## Mg₂HgZnSe₄ (space group I4̄2m, #121)
SCAN+rVV10 results
volume of the conventional unit cell: 409.4 Å³
number of formula units Z: 2

## Ag₂N₂C₂SO (space group Pm, #6)
MACE-MPA-0+D3(BJ) (machine-learned potential) results
remark: doubtful: it relaxed to a cell whose proportions differ from the given one's by over 8%
volume of the conventional unit cell (8 atoms): 135.5 Å³

## MgSc₂Fe (space group P4/mmm, #123)
r2SCAN+rVV10 results
volume of the conventional unit cell: 76.43 Å³
number of atoms in the cell: 4

## TaS3 (space group C2/m)
r2SCAN+rVV10 results
volume of the conventional unit cell (Z = 8): 611.2 Å³
volume per atom: 19.10 Å³

## RbSrI₃ (space group Pnma, #62)
PBE results
volume of the conventional unit cell (20 atoms): 949.2 Å³

## InAuSb₂ (space group P3m1, #156)
PET-OMat-S (machine-learned potential) results
volume of the conventional unit cell: 132.3 Å³
number of formula units Z: 1

## C40 vanadium disilicide (space group P6₂22, #180)
PBE results
volume of the conventional unit cell: 114.9 Å³
number of atoms in the cell: 9
volume per atom: 12.77 Å³

## Ta₂W₂Co₂PbSn (space group Pmm2, #25)
r2SCAN results
volume of the conventional unit cell (Z = 2): 281.3 Å³
volume per atom: 17.58 Å³

## K₂SnS₂ (space group P2₁/c, #14)
r2SCAN+rVV10 results
volume of the conventional unit cell: 612.0 Å³
number of formula units Z: 4

## Na₅Gd₄Si₄O₁₆F (space group I4̄, #82)
r2SCAN results
volume of the conventional unit cell: 743.4 Å³
number of formula units Z: 2
volume per atom: 12.39 Å³

## WO₂ (tungsten dioxide) (space group P2₁, #4)
r2SCAN results
volume of the conventional unit cell: 195.5 Å³
number of formula units Z: 6
volume per atom: 10.86 Å³

## KRbSn₂S₃ (space group R3̄m, #166)
HSE06 results
volume of the conventional unit cell (hexagonal axes): 749.7 Å³
number of formula units Z: 3

## LiEuO₂ (space group P2₁/c, #14)
r2SCAN results
volume of the conventional unit cell (16 atoms): 220.6 Å³

## Ti₃Ni₂Ir (space group Cmmm, #65)
r2SCAN results
volume of the conventional unit cell (Z = 2): 166.8 Å³

## RbNbTe₂ (space group P6₃/mmc, #194)
r2SCAN+rVV10 results
volume of the conventional unit cell: 232.9 Å³
number of formula units Z: 2

## zinc-blende gallium arsenide
PET-MAD-S 1.6+D3(BJ) (machine-learned potential) results
volume of the conventional unit cell (Z = 4): 179.6 Å³

## ErTi₂Ga₄ (space group I4/mmm, #139)
MACE-MPA-0 (machine-learned potential) results
volume of the conventional unit cell: 242.1 Å³
number of formula units Z: 2
volume per atom: 17.29 Å³

## ZrRhP (space group P2₁/m, #11)
r2SCAN results
volume of the conventional unit cell: 275.8 Å³
number of atoms in the cell: 18
volume per atom: 15.32 Å³

## In₂GaPAs₂ (space group P3m1, #156)
PET-OMAD-S (machine-learned potential) results
volume of the conventional unit cell (Z = 1): 152.7 Å³

## MgMoF6 (space group P63/mmc)
PET-OMat-S (machine-learned potential) results
volume of the conventional unit cell: 227.9 Å³
number of atoms in the cell: 16

## Heusler FeCo₂In (space group Fm3̄m, #225)
PBEsol results
volume of the conventional unit cell (Z = 4): 203.6 Å³
volume per atom: 12.72 Å³

## Ga2NAs (space group R3m)
PET-OMAD-S (machine-learned potential) results
volume of the conventional unit cell (hexagonal axes, Z = 3): 199.4 Å³

## NHF₆ (space group I4̄2m, #121)
r2SCAN+rVV10 results
volume of the conventional unit cell (Z = 2): 207.0 Å³

## BaLaNi₃O₇ (space group Cm, #8)
PBE+U results
volume of the conventional unit cell (Z = 4): 722.4 Å³
volume per atom: 15.05 Å³